First-principles data

crystal; case; theory; harmonic mean of the directional hole effective masses [m_0]; ΔE vs. the undeformed cell [meV per atom]; half-trace of the in-plane stress tensor (compression negative) [GPa]; measured
O1 Zn1; +1.6% biaxial strain in the (0001) plane; DFT-PBEsol; 0.384; 3.890; 3.393; unstrained O1 Zn1 (wurtzite, P63mc): hole mass = 0.59 m_e